formula & space group & case & theory & remark & result \\
\hline
TiSrGeO$_5$ & P2$_1$/c & - & hybrid DFT (HSE06) & - & calculated least direct gap 4.71 eV; calculated band gap with spin-orbit coupling 4.58 eV \\
InMg$_{11}$La & C2/m & - & DFT (r2SCAN) & - & electrons per atom (filled shells, La 5d) 3.1; band centre from the Fermi level (filled shells, La 5d) -1.30 eV; electrons per atom (filled shells, La 4f) 0.1; band centre from the Fermi level (filled shells, La 4f) -0.93 eV; electrons per atom (filled shells, In 5s) 1.6; band centre from the Fermi level (filled shells, In 5s) -5.96 eV \\
In$_5$N$_2$P$_3$ & R3m & - & PET-MAD-S 1.6+D3(BJ) (machine-learned potential) & - & elastic constant C44 30.41 GPa; Poisson's ratio (Hill average) 0.317; Vickers hardness (empirical estimate) 5.473 GPa; longitudinal speed of sound in a polycrystal 4.963 km/s; transverse speed of sound in a polycrystal 2.571 km/s; elastic Debye temperature 310.3 K \\
Ru$_3$FeTa$_4$ & I4/mmm & - & DFT (r2SCAN) & - & calculated band gap 0.00 eV \\
Mn$_4$BaSe$_8$ & R-3m & - & r2SCAN+rVV10 & - & site moments (Ba) 0.03 μB \\
Sc$_3$Te$_2$S$_2$ & C2/m & - & r2SCAN+rVV10 & - & spin polarisation of the current, negative for the minority spin 0.00 %; root-mean-square Fermi velocity 5.04 10⁵ m/s; lowest plasma frequency of any direction 2.25 eV; resistivity times mean free path 31.2 10⁻¹⁶ Ω m²; resistivity times mean free path, along the best axis 19.7 10⁻¹⁶ Ω m²; resistivity times mean free path, along the worst axis 48.8 10⁻¹⁶ Ω m² \\
Cu$_2$AgPSe$_4$ & I-42m & - & DFT (r2SCAN) & - & rms displacement along one axis at 298 K (Ag) 0.179 Å; rms displacement along one axis at 298 K (Cu) 0.149 Å; rms displacement along one axis at 298 K (P) 0.095 Å; rms displacement along one axis at 298 K (Se) 0.117 Å \\
Ni$_3$Sr$_2$ & Cmce & - & DFT (r2SCAN) & - & permittivity at 633 nm (ε1) -0.23; permittivity at 633 nm (ε2) 19 \\
AlInBP$_3$ & Cm & - & r2SCAN+rVV10 & - & volume 18.5 Å³/atom \\
Rb2Pm2PaSe6 & C2/m & - & r2SCAN+rVV10 shifted to the HSE06 gap & - & refractive index at 589 nm (perpendicular to the ab plane) 2.15; refractive index at 589 nm (along b) 2.54; refractive index at 589 nm (along a) 2.54 \\
BiSbTe$_3$ & P2/m & H interstitial, under the most favorable growth conditions for the defect & r2SCAN+rVV10 with HSE06 band edges & - & formation energy with Fermi level in mid gap 1.58 eV \\
NbUBaO$_6$ & P-31c & - & r2SCAN+U shifted to the HSE06 gap & - & onset of direct absorption at 1 per μm 4.86 eV; calculated onset above band gap 1.56 eV; onset of direct absorption at 10 per μm 5.31 eV; direct absorption at 589 nm 0.00 per μm; efficiency of an ideal solar cell 0.5 μm thick by direct absorption 0.2 % \\
Zr$_3$SiO$_8$ & I-42m & Si self-interstitial & r2SCAN with HSE06 band edges & further charges may be stable & transition level above valence band (+4/+2) 4.32 eV; transition level below conduction band (+4/+2) 1.34 eV; transition level above valence band (+2/0) 4.54 eV; transition level below conduction band (+2/0) 1.12 eV \\
Co$_2$YCaSi$_4$ & Amm2 & - & DFT (r2SCAN) & - & colour CIELAB (L*) 68; colour CIELAB (a*) 9; colour CIELAB (b*) -2; colour CIELAB (C*) 9 \\
Al$_2$Sr$_3$P$_4$ & C2/c & P vacancy, Wyck. 8f, x/a = 0.16, y/b = 0.08, z/c = 0.58 & hybrid DFT (HSE06) & - & transition level above valence band (0/-1) 1.69 eV; transition level below conduction band (0/-1) 0.29 eV \\
NbTa$_2$U$_3$C$_6$ & C2/m & - & DFT (r2SCAN) & - & mean Bader basin volume (U) 16.6 Å³; mean Bader basin volume (Ta) 11.3 Å³; mean Bader basin volume (Nb) 11.4 Å³; mean Bader basin volume (C) 12.0 Å³ \\